Compound & Space group & Theory & Energy of formation [eV per atom] \\
\hline
W$_3$MnB$_3$ & Cmcm, orthorhombic & r²SCAN & -0.4 \\